At the r2SCAN meta-GGA level, Cu2ZnSiSe4 (I-42m) (at 600 K) shows a lattice thermal conductivity (k_L) of 2.5 W m⁻¹ K⁻¹, a k_L (no isotope scattering) of 2.5 W m⁻¹ K⁻¹, a κ_L at 100 nm grain size of 1.5 W m⁻¹ K⁻¹, a lattice thermal diffusivity α_L of 1.3 mm²/s, a volumetric heat capacity at constant volume of 1.92 MJ/(m³ K) and a heat-capacity-weighted anharmonic phonon linewidth as a percentage of frequency of 5.2.